InBP2 [P3m1] by DFT-r2SCAN → cell volume V 72.57 Å³, number of atoms in the cell 4
ZrTi5C4 [P3m1] by MS1 → unit-cell volume 129.5 Å³, number of formula units Z 1
TiPdPt2Si3Ge [Pm] by DFT-PBEsol → cell volume V (Z = 1) 122.8 Å³
NbRh2Co [P4/mmm] by DFT-PBEsol → cell volume 53.58 Å³, number of formula units Z 1
ZnHg3Te4 [R3m] by PET-OMAD-S (machine-learned potential) → unit cell volume (hexagonal axes) 790.5 Å³, number of formula units Z 3
Sr3Al2As3P [C2] by r2SCAN+rVV10 → unit-cell volume (36 atoms) 940.3 Å³
PdCd2 [Pnma] by DFT-r2SCAN → unit cell volume 218.2 Å³, number of atoms in the cell 12, volume per atom 18.18 Å³
LiSbO3 [R-3c] by PET-OMAD-S (machine-learned potential) → unit cell volume (hexagonal axes) 315.0 Å³, number of formula units Z 6
Sn3Ge3Se5Te [P4mm] by SOGGA11 → cell volume 287.8 Å³, number of atoms in the cell 12, volume per atom 23.98 Å³
Ba2CuO2Cl [R-3m] by DFT-r2SCAN → cell volume (hexagonal axes, Z = 3) 451.1 Å³
Si2GeSn [P3m1] by DFT-r2SCAN → cell volume V 193.6 Å³, number of formula units Z 2, volume per atom 24.20 Å³
NbWSi [P-62m] by PET-OMat-S (machine-learned potential) → volume of the unit cell 141.0 Å³, number of atoms in the cell 9
LiN3 [R-3m] by DFT-HSE06 → unit-cell volume (hexagonal axes) 134.0 Å³, number of formula units Z 3
TaRu2Al [I-4m2] by r2SCAN+rVV10 → cell volume V 116.4 Å³, number of atoms in the cell 8
MoC [Cmcm] by DFT-HSE06 → unit cell volume (Z = 4) 87.64 Å³
Mo2Cu [P-3m1] by EAM (force field) → conventional cell volume 192.4 Å³, number of formula units Z 4